First-principles data

## Al4InBP6 in #8
rMS-RPBEl results
unit cell volume: 483.2 Å³
number of formula units Z: 2

## GaInNAs in #8
PET-OMat-S (machine-learned potential) results
unit cell volume (Z = 4): 311.6 Å³

## NiCoMn2 in #47
PET-OMat-S (machine-learned potential) results
unit cell volume: 42.48 Å³
number of atoms in the cell: 4

## Zn2TlI5 in #5
r²SCAN results
unit cell volume (16 atoms): 661.9 Å³
volume per atom: 41.37 Å³

## Si (elemental silicon) in #206
HSE results
unit cell volume (16 atoms): 289.6 Å³
volume per atom: 18.10 Å³

## AuPd in #221
EAM (force field) results
unit cell volume (2 atoms): 32.18 Å³

## SnLa3Se3 in #5
r²SCAN results
unit cell volume (Z = 4): 799.1 Å³

## MgTe2 (magnesium ditelluride) in #140
GGA-PBEsol results
unit cell volume (12 atoms): 321.4 Å³

## RhW in #51
AM05 results
unit cell volume (4 atoms): 56.97 Å³
volume per atom: 14.24 Å³

## Al3RhNi2 in #123
r²SCAN results
unit cell volume (6 atoms): 73.62 Å³

## delta-WN in P-6m2
revPBE results
unit cell volume: 20.85 Å³
number of formula units Z: 1
volume per atom: 10.43 Å³

## Ga4P2AsSb in #25
GGA-PBE results
unit cell volume: 189.1 Å³
number of formula units Z: 1
volume per atom: 23.64 Å³

## WTa5 in #123
SevenNet-l3i5 (machine-learned potential) results
unit cell volume: 107.1 Å³
number of formula units Z: 1

## CdPb3S4 in #221
GGA-PBEsol results
unit cell volume (Z = 1): 194.2 Å³

## Ag2SrTe2 in #139
r2SCAN+D3(BJ) results
unit cell volume (10 atoms): 271.1 Å³

## Ge3C in #115
LDA results
unit cell volume: 66.04 Å³
number of formula units Z: 1

## Hf4CS in #62
r²SCAN results
unit cell volume (Z = 4): 427.9 Å³
volume per atom: 17.83 Å³

## orthorhombic germanium(II) selenide
vdW-DF2 results
unit cell volume (8 atoms): 232.2 Å³

## Al4PAs2Sb in #6
GGA-PBEsol results
unit cell volume: 189.6 Å³
number of atoms in the cell: 8

## L12 PdNi3
GGA-PBEsol results
unit cell volume: 46.10 Å³
number of atoms in the cell: 4

## CrBaF4 in #140
r2SCAN+U results
unit cell volume: 406.1 Å³
number of atoms in the cell: 24

## RuSn11O24 in #47
r²SCAN results
unit cell volume (36 atoms): 430.9 Å³
volume per atom: 11.97 Å³

## BiIrLiAsO6 in #146
MACE-MPA-0 (machine-learned potential) results
unit cell volume (hexagonal axes): 380.4 Å³
number of atoms in the cell: 30

## Al2S2Se in #44
r²SCAN results
unit cell volume: 228.3 Å³
number of atoms in the cell: 10

## MoTi3Si4 in #6
GGA-PBE results
unit cell volume: 117.7 Å³
number of formula units Z: 1

## PN (phosphorus mononitride) in #12
SCAN+rVV10 results
unit cell volume (8 atoms): 156.6 Å³

## GaV4Ge in #123
GGA-PBEsol results
unit cell volume: 80.07 Å³
number of atoms in the cell: 6

## Ni20Mo3B6 in #225
GGA-PBEsol results
unit cell volume (116 atoms): 1131 Å³

## In2WTi5 in #139
HSE results
unit cell volume: 281.9 Å³
number of atoms in the cell: 16

## double perovskite NbScBa2O6
SCAN+rVV10 results
unit cell volume (40 atoms): 554.7 Å³
volume per atom: 13.87 Å³

## SnGe3Si6 in R3m
GFN1-xTB (tight binding) results
unit cell volume (hexagonal axes): 705.9 Å³
number of formula units Z: 3
volume per atom: 23.53 Å³

## TaAsSe in Immm
HSE results
unit cell volume (Z = 4): 223.3 Å³
volume per atom: 18.60 Å³